crystal & symmetry & functional & remark & total magnetization per formula unit [μB] \\
\hline
B2 Fe2 Ga1 & No. 10 & LDA & another spin order may be lower & 2.77 \\